Task: estimate the DFT (r2SCAN) result for monoclinic Cu2Ga2Se2TeS (space group C2).
Answer: unit cell volume 355.6 Å³ and number of formula units Z 2

Q: What does r2SCAN+rVV10 give for hexagonal ScTe (space group P63/mmc)?
A: The unit cell volume (Z = 4) is 200.6 Å³ and the volume per atom is 25.07 Å³.

Q: What does r2SCAN+D3(BJ) give for La6SbAs2Br6 (space group P-31m)?
A: The unit cell volume is 497.6 Å³, the number of atoms in the cell is 15 and the volume per atom is 33.17 Å³.

Task: estimate the DFT (LDA) result for hexagonal GeSe (space group P63mc).
Answer: unit cell volume 106.6 Å³ and number of atoms in the cell 4

Q: What does optPBE-vdW give for tetragonal CaPt2SiGe (space group I4mm)?
A: The unit cell volume (Z = 2) is 188.3 Å³.

Q: What does r2SCAN+rVV10 give for SiSn (space group R3m)?
A: The unit cell volume (hexagonal axes) is 810.9 Å³ and the number of atoms in the cell is 30.

Q: What does DFT (PBEsol) give for tetragonal SrCu2SiS4 (space group I-42m)?
A: The unit cell volume (Z = 2) is 306.7 Å³.

Task: estimate the DFT (PBE) result for rhombohedral Ag5NI2 (space group R-3m).
Answer: unit cell volume (hexagonal axes, 24 atoms) 568.3 Å³

Q: What does r2SCAN+rVV10 give for monoclinic Ba3IrO6 (space group P21/c)?
A: The unit cell volume is 332.2 Å³ and the number of atoms in the cell is 20.

Task: estimate the DFT (r2SCAN) result for orthorhombic NbPdSi (space group Pnma).
Answer: unit cell volume 180.7 Å³ and number of formula units Z 4

Task: estimate the PET-OMat-S (machine-learned potential) result for Ni2AgRu4 (space group Imm2).
Answer: unit cell volume (14 atoms) 190.1 Å³

Task: estimate the Stillinger-Weber (force field) result for trigonal Cd3Hg2Zn3S8 (space group P3m1).
Answer: unit cell volume 365.8 Å³, number of formula units Z 1 and volume per atom 22.86 Å³

Task: estimate the DFT (r2SCAN) result for monoclinic TiRu2O6 (space group P21/c).
Answer: unit cell volume (Z = 2) 189.5 Å³ and volume per atom 10.53 Å³

Q: What does DFT (PBEsol) give for tetragonal U2RhIn8 (space group P4/mmm) (remark: not the ground state)?
A: The unit cell volume is 250.5 Å³ and the number of atoms in the cell is 11.

Q: What does hybrid DFT (HSE06) give for cubic Zn8TeSe7 (space group F-43m)?
A: The unit cell volume is 1528 Å³ and the number of atoms in the cell is 64.

Task: estimate the r2SCAN+rVV10 result for monoclinic C2H12MoN6O4 (space group P21/m).
Answer: unit cell volume (Z = 2) 463.0 Å³

Q: What does MACE-MPA-0 (machine-learned potential) give for L11 AgSbTe2?
A: The unit cell volume (hexagonal axes) is 346.8 Å³, the number of formula units Z is 3 and the volume per atom is 28.90 Å³.

Task: estimate the hybrid DFT (HSE06) result for orthorhombic Cd3HgS2Se2 (space group Pmm2).
Answer: unit cell volume 218.5 Å³, number of formula units Z 1 and volume per atom 27.31 Å³

Q: What does DFT (PBEsol) give for ε-Ti2N?
A: The unit cell volume is 72.22 Å³, the number of formula units Z is 2 and the volume per atom is 12.04 Å³.

Task: estimate the optB88-vdW result for tetragonal LaAu5 (space group P4/mmm).
Answer: unit cell volume (6 atoms) 125.8 Å³ and volume per atom 20.97 Å³

Q: What does PET-OMAD-S (machine-learned potential) give for zinc blende PbS?
A: The unit cell volume (Z = 4) is 278.3 Å³.

Q: What does DFT (PBEsol) give for hexagonal Na6CS (space group P-6m2)?
A: The unit cell volume (Z = 1) is 169.3 Å³.

Q: What does r2SCAN+rVV10 give for cubic SrMg3ZnTe5 (space group P213)?
A: The unit cell volume is 1300 Å³ and the number of atoms in the cell is 40.

Task: estimate the DFT (r2SCAN) result for monoclinic Cd2Si2PSbAs2 (space group C2).
Answer: unit cell volume (16 atoms) 394.8 Å³

Q: What does DFT (PBEsol) give for trigonal Y3Cu2Au (space group P-3m1)?
A: The unit cell volume (6 atoms) is 125.7 Å³.

Q: What does DFT (PBE) give for cubic KAlHf2O6 (space group Fm-3m)?
A: The unit cell volume is 562.0 Å³ and the number of atoms in the cell is 40.

Task: estimate the DFT (PBEsol) result for hexagonal CoCu (space group P-6m2).
Answer: unit cell volume 21.78 Å³ and number of atoms in the cell 2

Q: What does DFT (r2SCAN) give for hexagonal Co3Ru (space group P63/mmc)?
A: The unit cell volume is 93.04 Å³ and the number of formula units Z is 2.

Task: estimate the PBE+D3(BJ) result for orthorhombic Mg6SiSnGe (space group Imm2).
Answer: unit cell volume 404.4 Å³ and number of atoms in the cell 18

Q: What does r2SCAN+U give for monoclinic La2NiInO6 (space group P21/c)?
A: The unit cell volume is 256.8 Å³, the number of formula units Z is 2 and the volume per atom is 12.84 Å³.

Task: estimate the MS2 result for Zr3Au2In (space group P4/mmm).
Answer: unit cell volume (Z = 1) 119.9 Å³ and volume per atom 19.98 Å³

Task: estimate the SevenNet-l3i5 (machine-learned potential) result for tetragonal MgCdSn2As4 (space group I-4).
Answer: unit cell volume 465.4 Å³, number of formula units Z 2 and volume per atom 29.08 Å³